DFT results

Calculations on NASICON-type AgHf₂(PO₄)₃ with r2SCAN yield a rms displacement along one axis at 0 K (Ag) of 0.075 Å, a rms displacement along one axis at 0 K (Hf) of 0.029 Å, a rms displacement along one axis at 0 K (P) of 0.039 Å and a rms displacement along one axis at 0 K (O) of 0.063 Å.
With r²SCAN+rVV10, we obtain for AgTiPS₅ (#2) a mean Bader charge (Ag) of 0.43 e, a mean Bader charge (Ti) of 1.83 e, a mean Bader charge (P) of 1.67 e and a mean Bader charge (S) of -0.79 e.
Calculations on YWN3 (P21/m) (at 300 K) with r2SCAN yield a frequency below which heat is carried in 100 nm grains (50%) of 89 cm-1 and a frequency below which heat is carried in 100 nm grains (90%) of 253 cm-1.
With r2SCAN, we obtain for TiMn4Al3 (P4/mmm) a mean Bader charge (Ti) of 1.07 e, a mean Bader charge (Mn) of -0.63 e and a mean Bader charge (Al) of 0.49 e.
With r²SCAN+U, we obtain for MnGa2MoO6 (C2/c) an electron mass (along c) of 2.3 m_e.
Calculations on a vacancy on the tungsten sublattice (V_W) in 2H-WTe₂ (#194) with r²SCAN+rVV10 with HSE06 band edges yield a transition level above valence band (-1/-2) of 1.04 eV and a transition level below conduction band (-1/-2) of 0.20 eV.
With r2SCAN, we obtain for Sr₂Pt₄Zn₃Ge (#115) a quadrupole coupling size (Ge) of 7.22 MHz and a highest NQR line (Ge) of 1.20 MHz.
With r2SCAN, we obtain for Sc₂HfRh₃ (#65) a formation energy of -1.02 eV/atom.
With r2SCAN, we obtain for Sr₂MgPt₃Si₄ (#115) a mean Bader basin volume (Sr) of 17.2 Å³, a mean Bader basin volume (Mg) of 6.0 Å³, a mean Bader basin volume (Pt) of 26.6 Å³ and a mean Bader basin volume (Si) of 17.3 Å³.
With r2SCAN, we obtain for a randomly mixed alloy of (CuₓAu₁₋ₓ)₂O (x = 0.625) (#224) a formation energy of -0.29 eV/atom.
With HSE06, we obtain for La₅Ga₂Sn (#140) (remark: doubtful: it includes the strain energy of another functional's geometry) a formation energy of -0.66 eV/atom.
Calculations on Pt₂MnAl (#139) with r2SCAN yield a shear modulus of 79 GPa and a Young's modulus of 208 GPa.
With r2SCAN, we obtain for NaLi₃Si₆ (#62) a hole mass (along a) of 0.32 m_e, a hole mass (along c) of 0.55 m_e and a hole mass (along b) of 1.5 m_e.
Calculations on electrons in AgZnPS4 (Pna21) with HSE06 with spin–orbit coupling yield a highest power factor over relaxation time (300 K) of 11 ×10¹⁰ W/(m K² s), a highest power factor over relaxation time (600 K) of 27 ×10¹⁰ W/(m K² s) and a highest power factor over relaxation time (900 K) of 35 ×10¹⁰ W/(m K² s).
Calculations on LiVO₃ (#161) with a learned potential, harmonic, on a structure that the potential relaxed and DFT didn't yield a lowest optical phonon at Γ (negative if imaginary) by a learned potential of 173 cm⁻¹, a highest phonon at Γ without the LO shift by a learned potential of 909 cm⁻¹, a lowest phonon among the waves that double the cell (negative if imaginary) by a learned potential of 125 cm⁻¹, a most imaginary phonon (negative, or 0 if there is none) by a learned potential of 0 cm⁻¹, a top of the phonon spectrum by a learned potential of 940 cm⁻¹ and a mean phonon frequency by a learned potential of 415 cm⁻¹.
With r2SCAN, we obtain for SmBi2O4I (P4/mmm) a mean Bader basin volume (Sm) of 14.8 Å³, a mean Bader basin volume (Bi) of 20.6 Å³, a mean Bader basin volume (O) of 13.7 Å³ and a mean Bader basin volume (I) of 40.7 Å³.
Calculations on NiP₂ (#205) (in the PtP₂ lattice) with PBEsol yield a bulk modulus of 68 GPa.
With r²SCAN+rVV10 with HSE06 band edges, we obtain for a vertical InSe/WS₂ heterostructure of monolayers (remark: this method failed a lab check: barrier for holes) a hole barrier from the lower sheet into the upper of 0.580 eV.
With r2SCAN, we obtain for Y3N2 (R-3m) (remark: the magnetic order is undecided) a net magnetic moment of 0.03 μB/atom.
Calculations on P6422 TaSi2(10-10) on Fm-3m Al(100), fit 3 with r²SCAN+rVV10 yield a work of separation of 2.78 J/m², a shortest distance across of 2.50 Å and a contact potential of -0.435 eV.
Calculations on the Mössbauer signal from 119Sn nuclei in SrPt₂InSn (#11) with r2SCAN yield an isomer shift against CaSnO3 or SnO2 (Sn) of 1.68 mm/s, a quadrupole splitting (Sn) of -0.45 mm/s, a field gradient Vzz (Sn) of 4.77 ×10²¹ V/m² and a field gradient's asymmetry (Sn) of 0.95.
Calculations on CoI₃ (#12) (under uniaxial strain of +1.6% in the [010] direction) with HSE06 yield a calculated smallest direct gap of 1.712 eV.
Calculations on InAl₄P₅ (#160) with PET-OMAD-S (machine-learned potential) yield a shear modulus (Hill average) of 39.02 GPa, a Young's modulus (Hill average) of 100.4 GPa, an elastic constant C11 of 137.9 GPa, an elastic constant C12 of 52.57 GPa, an elastic constant C13 of 43.82 GPa and an elastic constant C33 of 151.0 GPa.
Calculations on the Mössbauer signal from 121Sb nuclei in NbSb₃O₈ (#7) with r2SCAN yield a mean isomer shift against InSb of -0.93 mm/s.
With HSE06, we obtain for tantalum-site indium (In_Ta) in glassy Ta₂₈.₅₇O₇₁.₄₃ (at.%) (average over sites) (remark: this method missed its lab check; a learned potential made the glass) a vertical level above valence band (charge -1 to -2) of 3.32 eV, a vertical level below conduction band (charge -1 to -2) of 1.57 eV, a vertical level above valence band (charge -3 to -2) of 2.93 eV, a vertical level below conduction band (charge -3 to -2) of 1.97 eV, a vertical level above valence band (charge -4 to -3) of 2.68 eV and a vertical level below conduction band (charge -4 to -3) of 2.21 eV.
With SevenNet-0 (machine-learned potential), we obtain for Y₂Zr₆SO (#225) a volume of 21.1 Å³/atom.
Calculations on Ca₂AuAs (#225) with r2SCAN yield a bulk modulus of 56 GPa.
Calculations on Th₂(BO₄)(PO₄) (#14) with r2SCAN yield a mean Bader charge (Th) of 2.90 e, a mean Bader charge (B) of 2.43 e, a mean Bader charge (P) of 3.88 e and a mean Bader charge (O) of -1.51 e.
Calculations on Sr₄N₂HCl (#166) with PET-MAD-S 1.6 (machine-learned potential) yield a lowest optical phonon at the zone centre (negative if imaginary) of 48.95 cm⁻¹.
With r2SCAN, we obtain for a randomly mixed alloy of BaNbₓTi₁₋ₓO₃ (x = 0.5) (#221) a mixing energy of -17.3 meV/atom, an interaction parameter of -0.346 eV per shared site, a net spin moment of 0.00 μB/atom, a density of 6.39 g/cm³ and a volume above Vegard's law of 0.2 %.
Calculations on theta-TaN (#187) with r2SCAN yield a highest phonon frequency of 641 cm-1, a mean phonon frequency of 382 cm-1, a Debye temperature of the mean phonon frequency of 733 K, a widest phonon gap of 200 cm-1, a zero point energy of 71.0 meV/atom and an isochoric specific heat at 298 K of 0.190 J/(g K).
With r²SCAN+rVV10 with HSE06 band edges, we obtain for an α2-Ti₃Al (101̄0)/monoclinic Li₃TaO₄ (001) stack (remark: this method failed a lab check: a barrier's change between two metals on one substrate) an electron barrier of 1.43 eV and a hole barrier of 4.72 eV.